Reported measurements

[experimental] K (low temperature): Sommerfeld coefficient = 2 mJ/(mol K²)
[experimental] CeFeGe3 (I4mm, BaNiSn3 type, heavy fermion): Sommerfeld coefficient = 150 mJ/(mol K²)
[experimental] NpBe13: Sommerfeld coefficient = 900 mJ/(mol K²)
[experimental] UNi2Ga (P63/mmc, ZrPt2Al type, low-temperature C/T, lowest T or extrapolated to 0 K): Sommerfeld coefficient = 62 mJ/(mol K²)